Calculated properties

r²SCAN with HSE06 band edges gives a missing oxygen atom in Ag<sub>2</sub>O<sub>3</sub> [Fdd2, no. 43] (crystallographic site 16b, atomic coordinates (0.02, 0.33, 0.12)) (remark: further charges may be stable) a zero-phonon line (ZPL) for hole capture at q = +1 of 0.90 eV, a relaxation energy for hole capture in charge state +1 of 0.01 eV, a peak emission energy E<sub>em</sub> for hole capture at charge +1 (if radiative) of 0.89 eV and an emission linewidth at 300 K for hole capture by the +1 charge state of 0.05 eV.
r²SCAN with HSE06 band edges predicts that a tellurium-on-germanium antisite in SrGeTeO<sub>6</sub> [P312, no. 149] (remark: further charges may be stable) has a zero-phonon line (ZPL) for hole capture at q = +1 of 3.19 eV, a relaxation energy for hole capture in charge state +1 of 1.31 eV, an average vibrational quantum for hole capture by a center of charge +1 of 71 meV, a lower bound on the Huang–Rhys factor S for hole capture in charge state +1 of 18.5, a classical activation barrier to radiationless hole capture at a centre of charge +1 of 0.67 eV and a peak emission energy E<sub>em</sub> for hole capture at charge +1 (if radiative) of 1.88 eV.
r²SCAN with HSE06 band edges gives nitrogen substituting for oxygen in Ca<sub>6</sub>HfO<sub>8</sub> [Fm-3m, no. 225] (24e Wyckoff site, (x, y, z) = (0.22, 0, 0)) a zero-phonon line for electron capture in charge state 0 of 3.45 eV, a relaxation energy E<sub>rel</sub> (electron capture, initial charge 0) of 1.04 eV, an average vibrational quantum for electron capture by a centre of charge 0 of 55 meV, a lower-bound Huang-Rhys factor for capture of an electron by the defect with charge 0 of 18.8, a classical barrier for nonradiative electron capture in the 0 charge state of 1.39 eV and an emission peak energy for radiative electron capture in charge state 0 of 2.41 eV.
r²SCAN with HSE06 band edges predicts that a boron-on-nitrogen antisite in Sr<sub>2</sub>BN<sub>2</sub>F [Pnma, no. 62] (4c site (0.32, 0.25, 0.73)) has a zero-phonon line for electron capture in charge state +1 of 3.10 eV, a relaxation energy E<sub>rel</sub> (electron capture, initial charge +1) of 2.96 eV, an average vibrational quantum for electron capture by a centre of charge +1 of 22 meV, a lower-bound Huang-Rhys factor for capture of an electron by the defect with charge +1 of 133.1 and a classical barrier for nonradiative electron capture in the +1 charge state of 0.00 eV.
r²SCAN with HSE06 band edges gives a selenium self-interstitial in ordered Cd<sub>0.2</sub>Zn<sub>0.8</sub>Se [I-4m2, no. 119] a zero-phonon line for electron capture in charge state +1 of 1.84 eV, a relaxation energy E<sub>rel</sub> (electron capture, initial charge +1) of 0.23 eV, an average vibrational quantum for electron capture by a centre of charge +1 of 24 meV, a lower-bound Huang-Rhys factor for capture of an electron by the defect with charge +1 of 9.4, a classical barrier for nonradiative electron capture in the +1 charge state of 2.87 eV and an emission peak energy for radiative electron capture in charge state +1 of 1.62 eV.
r²SCAN with HSE06 band edges gives fluorine substituting for oxygen in Ca<sub>2</sub>Ta<sub>2</sub>O<sub>7</sub> [C2/m, no. 12] (Wyckoff 8j, x = 0.23, y = 0.16, z = 0.21) a zero-phonon line (ZPL) for hole capture at q = 0 of 4.99 eV, a relaxation energy for hole capture in charge state 0 of 1.15 eV, an average vibrational quantum for hole capture by a center of charge 0 of 81 meV, a lower bound on the Huang–Rhys factor S for hole capture in charge state 0 of 14.2, a classical activation barrier to radiationless hole capture at a centre of charge 0 of 3.21 eV and a peak emission energy E<sub>em</sub> for hole capture at charge 0 (if radiative) of 3.84 eV.
r²SCAN with HSE06 band edges gives aluminum substituting for zinc in alpha-Zn<sub>2</sub>V<sub>2</sub>O<sub>7</sub> (remark: further charges may be stable) a zero-phonon line (ZPL) for hole capture at q = 0 of 3.21 eV, a relaxation energy for hole capture in charge state 0 of 0.70 eV, an average vibrational quantum for hole capture by a center of charge 0 of 89 meV, a lower bound on the Huang–Rhys factor S for hole capture in charge state 0 of 7.9, a classical activation barrier to radiationless hole capture at a centre of charge 0 of 2.23 eV and a peak emission energy E<sub>em</sub> for hole capture at charge 0 (if radiative) of 2.51 eV.
r²SCAN+rVV10 with HSE06 band edges gives hydrogen at an interstitial site in CsTmZnSe<sub>3</sub> [Cmcm, no. 63] a zero-phonon line for electron capture in charge state 0 of 1.81 eV and a relaxation energy E<sub>rel</sub> (electron capture, initial charge 0) of 1.38 eV.
r²SCAN with HSE06 band edges gives lithium substituting for beryllium in bromellite (BeO) (remark: further charges may be stable) a zero-phonon line for electron capture in charge state 0 of 7.72 eV, a relaxation energy E<sub>rel</sub> (electron capture, initial charge 0) of 1.35 eV, an average vibrational quantum for electron capture by a centre of charge 0 of 107 meV, a lower-bound Huang-Rhys factor for capture of an electron by the defect with charge 0 of 12.6, a classical barrier for nonradiative electron capture in the 0 charge state of 7.54 eV and an emission peak energy for radiative electron capture in charge state 0 of 6.37 eV.
DD-RSH-CAM gives lithium substituting for calcium in orthorhombic perovskite CaZrO<sub>3</sub> a zero-phonon line for electron capture in charge state 0 of 5.15 eV, a relaxation energy E<sub>rel</sub> (electron capture, initial charge 0) of 1.60 eV, an average vibrational quantum for electron capture by a centre of charge 0 of 50 meV, a lower-bound Huang-Rhys factor for capture of an electron by the defect with charge 0 of 31.8, a classical barrier for nonradiative electron capture in the 0 charge state of 1.97 eV and an emission peak energy for radiative electron capture in charge state 0 of 3.55 eV.
HSE gives oxygen substituting for fluorine in β-YF<sub>3</sub> (4c site (0.48, 0.25, 0.91)) a zero-phonon line for electron capture in charge state 0 of 6.03 eV, a relaxation energy E<sub>rel</sub> (electron capture, initial charge 0) of 2.11 eV, an average vibrational quantum for electron capture by a centre of charge 0 of 39 meV, a lower-bound Huang-Rhys factor for capture of an electron by the defect with charge 0 of 54.0, a classical barrier for nonradiative electron capture in the 0 charge state of 1.82 eV and an emission peak energy for radiative electron capture in charge state 0 of 3.92 eV.
r²SCAN with HSE06 band edges gives chlorine substituting for oxygen in CoBO<sub>3</sub> [R-3c, no. 167] a zero-phonon line (ZPL) for hole capture at q = 0 of 2.21 eV, a relaxation energy for hole capture in charge state 0 of 0.15 eV, an average vibrational quantum for hole capture by a center of charge 0 of 83 meV, a lower bound on the Huang–Rhys factor S for hole capture in charge state 0 of 1.8, a classical activation barrier to radiationless hole capture at a centre of charge 0 of 7.06 eV and a peak emission energy E<sub>em</sub> for hole capture at charge 0 (if radiative) of 2.06 eV.
r²SCAN with HSE06 band edges gives a potassium self-interstitial in K<sub>2</sub>UO<sub>4</sub> [I4/mmm, no. 139] a zero-phonon line (ZPL) for hole capture at q = 0 of 2.81 eV, a relaxation energy for hole capture in charge state 0 of 0.35 eV, a peak emission energy E<sub>em</sub> for hole capture at charge 0 (if radiative) of 2.46 eV and an emission linewidth at 300 K for hole capture by the 0 charge state of 0.32 eV.
r²SCAN+rVV10 with HSE06 band edges predicts that fluorine substituting for chlorine in orthorhombic CsAgCl<sub>2</sub> (4c site (0, 0.72, 0.25)) has a zero-phonon line (ZPL) for hole capture at q = -2 of 2.82 eV, a relaxation energy for hole capture in charge state -2 of 1.40 eV, an average vibrational quantum for hole capture by a center of charge -2 of 11 meV, a lower bound on the Huang–Rhys factor S for hole capture in charge state -2 of 129.4, a classical activation barrier to radiationless hole capture at a centre of charge -2 of 0.36 eV and a peak emission energy E<sub>em</sub> for hole capture at charge -2 (if radiative) of 1.42 eV.
DD-RSH-CAM gives W on Ti's site in Pb2ZrTiO6 [R3m] a zero-phonon line (ZPL) for hole capture at q = +1 of 2.88 eV, a relaxation energy for hole capture in charge state +1 of 1.08 eV, an average vibrational quantum for hole capture by a center of charge +1 of 83 meV, a classical activation barrier to radiationless hole capture at a centre of charge +1 of 0.76 eV, a peak emission energy E<sub>em</sub> for hole capture at charge +1 (if radiative) of 1.81 eV and an emission linewidth at 300 K for hole capture by the +1 charge state of 0.73 eV.
r²SCAN with HSE06 band edges predicts that antimony substituting for germanium in erbium pyrogermanate (Er<sub>2</sub>Ge<sub>2</sub>O<sub>7</sub>) has a zero-phonon line (ZPL) for hole capture at q = -1 of 3.55 eV, a relaxation energy for hole capture in charge state -1 of 2.18 eV, a peak emission energy E<sub>em</sub> for hole capture at charge -1 (if radiative) of 1.36 eV and an emission linewidth at 300 K for hole capture by the -1 charge state of 0.83 eV.
r²SCAN with HSE06 band edges predicts that Er on Cu's site in Cu3PSe2S2 [Pmn21] (site 2a at 0 0.17 0) (remark: further charges may be stable) has a zero-phonon line for electron capture in charge state +1 of 0.79 eV, a relaxation energy E<sub>rel</sub> (electron capture, initial charge +1) of 0.26 eV, an average vibrational quantum for electron capture by a centre of charge +1 of 21 meV, a lower-bound Huang-Rhys factor for capture of an electron by the defect with charge +1 of 11.9, a classical barrier for nonradiative electron capture in the +1 charge state of 0.28 eV and an emission peak energy for radiative electron capture in charge state +1 of 0.53 eV.
r²SCAN with HSE06 band edges predicts that nitrogen substituting for oxygen in KBaYSi<sub>2</sub>O<sub>7</sub> [P2<sub>1</sub>/c, no. 14] (4e Wyckoff site, (x, y, z) = (0.18, 0.7, 0.76)) (remark: further charges may be stable) has a zero-phonon line for electron capture in charge state 0 of 3.80 eV, a relaxation energy E<sub>rel</sub> (electron capture, initial charge 0) of 1.34 eV, an average vibrational quantum for electron capture by a centre of charge 0 of 80 meV, a lower-bound Huang-Rhys factor for capture of an electron by the defect with charge 0 of 16.6 and an emission peak energy for radiative electron capture in charge state 0 of 2.46 eV.
r²SCAN with HSE06 band edges predicts that Hf vacancy in Hf2N2Se [P63/mmc] has a zero-phonon line for electron capture in charge state -3 of 0.85 eV, a relaxation energy E<sub>rel</sub> (electron capture, initial charge -3) of 0.52 eV, an average vibrational quantum for electron capture by a centre of charge -3 of 43 meV, a lower-bound Huang-Rhys factor for capture of an electron by the defect with charge -3 of 12.2 and a classical barrier for nonradiative electron capture in the -3 charge state of 0.05 eV.
r²SCAN+rVV10 with HSE06 band edges predicts that Sb on Ge's site in PdGeS3 [C2/m] has a zero-phonon line (ZPL) for hole capture at q = 0 of 1.28 eV, a relaxation energy for hole capture in charge state 0 of 0.38 eV, an average vibrational quantum for hole capture by a center of charge 0 of 21 meV, a lower bound on the Huang–Rhys factor S for hole capture in charge state 0 of 18.2, a classical activation barrier to radiationless hole capture at a centre of charge 0 of 0.53 eV and a peak emission energy E<sub>em</sub> for hole capture at charge 0 (if radiative) of 0.90 eV.
r²SCAN with HSE06 band edges predicts that sulfur substituting for nitrogen in sinoite (Si<sub>2</sub>ON<sub>2</sub>) has a zero-phonon line (ZPL) for hole capture at q = -1 of 4.18 eV and an emission linewidth at 300 K for hole capture by the -1 charge state of 0.86 eV.
DD-RSH-CAM gives tantalum substituting for magnesium in ordered Mg<sub>0.125</sub>Zn<sub>0.875</sub>Se [F-43m, no. 216] a zero-phonon line for electron capture in charge state +2 of 2.10 eV, a relaxation energy E<sub>rel</sub> (electron capture, initial charge +2) of 0.30 eV, an average vibrational quantum for electron capture by a centre of charge +2 of 29 meV, a lower-bound Huang-Rhys factor for capture of an electron by the defect with charge +2 of 10.3, a classical barrier for nonradiative electron capture in the +2 charge state of 2.75 eV and an emission peak energy for radiative electron capture in charge state +2 of 1.80 eV.
r²SCAN with HSE06 band edges gives a barium-on-zirconium antisite in BaZrN<sub>2</sub> [P4/nmm, no. 129] a zero-phonon line (ZPL) for hole capture at q = -2 of 1.40 eV, a relaxation energy for hole capture in charge state -2 of 0.48 eV, an average vibrational quantum for hole capture by a center of charge -2 of 35 meV, a lower bound on the Huang–Rhys factor S for hole capture in charge state -2 of 13.8, a classical activation barrier to radiationless hole capture at a centre of charge -2 of 0.45 eV and a peak emission energy E<sub>em</sub> for hole capture at charge -2 (if radiative) of 0.93 eV.
r²SCAN with HSE06 band edges gives arsenic substituting for germanium in K<sub>2</sub>Ge(IO<sub>3</sub>)<sub>6</sub> [R-3, no. 148] a zero-phonon line (ZPL) for hole capture at q = -1 of 2.61 eV, a relaxation energy for hole capture in charge state -1 of 1.04 eV, an average vibrational quantum for hole capture by a center of charge -1 of 65 meV, a lower bound on the Huang–Rhys factor S for hole capture in charge state -1 of 15.9, a classical activation barrier to radiationless hole capture at a centre of charge -1 of 0.59 eV and a peak emission energy E<sub>em</sub> for hole capture at charge -1 (if radiative) of 1.57 eV.